Calculated properties

- N2STh2 [P-3m1], temperature: 600 K: r2SCAN frequency below which heat is carried in 100 nm grains (50%) 79 cm-1, frequency below which heat is carried in 100 nm grains (90%) 172 cm-1
- Bi2CaO6Pd [R3], holes: r²SCAN with spin–orbit coupling (remark: The undoped crystal's own electrons and holes change the coefficient by 10 μV/K or more up to 10¹⁸ per cm³ at 900 K, and the second set's often at heavier doping and lower temperature too. Those values hang on the gap, and on giving electrons and holes the same relaxation time. r2SCAN usually makes a gap too narrow. HSE06 gives these bands a gap of 2.23 eV) Seebeck coefficient at 300 K (doping 1e+18 per cm³) 592 μV/K, Seebeck coefficient at 300 K (doping 1e+19 per cm³) 394 μV/K, Seebeck coefficient at 300 K (doping 1e+20 per cm³) 209 μV/K, Seebeck coefficient at 300 K (doping 1e+21 per cm³) 96 μV/K
- MnMoO8Pa2 [I-4m2]: r²SCAN+U energy of formation -3.13 eV per atom
- CaO4S [I41/a]: r2SCAN quadrupole coupling size (S) 0.680 MHz, highest NQR line (S) 0.340 MHz, field gradient Vzz (O) 14.2 ×10²¹ V/m², field gradient's asymmetry (O) 0.18, quadrupole coupling size (O) 8.82 MHz, highest NQR line (O) 2.63 MHz
- Ni2Pd5Se4 [P21212]: r2SCAN volume 16.6 Å³ per atom
- BiOBr/WSi2N4 van der Waals heterostructure: HSE06 with r²SCAN's spin-orbit shift calculated lower sheet's gap 2.730 eV, calculated upper sheet's gap 3.083 eV
- Bi2Ge2Te5 [R3m], electrons in the conduction band: HSE06 with spin–orbit coupling Seebeck coefficient at 600 K (doping 1e+19 per cm³) 0 μV/K, Seebeck coefficient at 600 K (doping 1e+20 per cm³) -67 μV/K, Seebeck coefficient at 600 K (doping 1e+21 per cm³) -79 μV/K
- InNiScZn [F-43m]: r2SCAN volume 16.2 Å³ per atom